{"compound": "tantalum dioxyfluoride (TaO2F)", "space_group": "P2_1/c, #14", "method": "r2SCAN+rVV10", "cell volume [Å³]": 197.0, "number of formula units Z": 4, "volume per atom [Å³]": 12.31}
{"compound": "CuGaSSe", "space_group": "I2_12_12_1, #24", "method": "PW91", "cell volume [Å³]": 333.6, "number of formula units Z": 4}